Simulation summary

Within DFT-r2SCAN, lithium zinc germanide (LiZnGe) [P6̄m2, No. 187] is found to have an ε_2^inter(3 eV) of 22 and an ε_2^inter(5 eV) of 8.1.
Within DFT-r2SCAN, hafnium gold silicide (HfAuSi) [Cmcm, No. 63] is found to have a mean imaginary part of the interband dielectric function from 800 to 2500 nm of 26.
Within r²SCAN+rVV10, silver antimonide (AgSb) [Cmcm, No. 63] is found to have an unscreened plasma energy of the conduction electrons of 7.16 eV, a minimum Drude plasma frequency over polarization directions of 5.36 eV, a lowest plasmon frequency of 12.34 eV, a plasmonic FOM (−Re ε/Im ε) at 633 nm of 0.50, a solar absorptance α_s (opaque) of 25 % and a daylight transmission at 10 nm thickness of 23 %.
A Mg(La) center in La₃ONS₂ [C2/m, No. 12] (site 4i at 0.2 0 0.67, in the growth that favours it most) was studied in r²SCAN with HSE06 band edges, where its ΔH_f (E_F = E_VBM + E_g/2) equals 2.15 eV.
A (1 1 0) slab of rubidium potassium cobalt hydride (Rb₂KCoH₆) [Fm3̄m, No. 225] (11.7 Å film) was studied in r²SCAN+rVV10, where its surface ionisation energy equals 2.88 eV.
A v(In) center in copper indium aluminum telluride (Cu₂InAlTe₄) [I4̄, No. 82] (in the growth that favours it most) was studied in r²SCAN+rVV10 with HSE06 band edges (remark: further charges may be stable), where its ΔH_f (E_F = E_VBM + E_g/2) equals 1.12 eV.
Within DFT-HSE06, a random substitutional alloy of CuAl(Te₁₋ₓSeₓ)₂ (x = 0.896) [I4̄2d, No. 122] is found to have a calculated E_g (with SOC) of 2.19 eV and a calculated bowing constant of the band gap of 1.05 eV.
the boron arsenide (110)/AuGa₂ interface was studied in r²SCAN with HSE06 band edges (remark: this method failed a lab check: a barrier's change between two contacts on one III–V crystal; this method failed a lab check: a barrier's change between two nitrides or other such compounds on Si or Ge), where its E_c − E_F at the interface equals 1.60 eV and its E_F − E_v at the interface equals 0.163 eV.
Ba2Ag4Ga3Sn [P-4m2] was studied in DFT-r2SCAN, where its CIE 1976 lightness equals 85, its color coordinate a* equals -4, its yellowness (b*) equals 9 and its chroma C* equals 10.
Within r²SCAN shifted to the HSE06 gap+SOC, K₅U₂O₄F₉ [C2/c, No. 15] is found to have a refractive index n (λ → ∞) of 1.55, an ε_∞ of 2.41, a refractive index at 589 nm of 1.57, an optical birefringence (λ → ∞) of 0.106, a birefringence value (Δn) at λ = 589 nm of 0.108 and an Abbe number of 55. In experiments on K5U2O4F9 (phase not stated), the refractive index is 1.536 (at 589 nm, greatest principal value).
Within PBE0, Ac2Zr2TaNbO12 [P2] is found to have an ε_∞ of 3.82, a min. optical phonon freq. (Γ point) of 43 cm^-1 and a wavenumber of the highest vibrational mode at the Brillouin zone center with TO–LO splitting of 769 cm^-1.
Within DFT-HSE06, barium lanthanum manganese nitride (BaLaMnN₄) [P2₁/m, No. 11] is found to have a calculated smallest direct band-gap energy E_g,dir of 2.17 eV and a calculated E_g (with SOC) of 2.06 eV.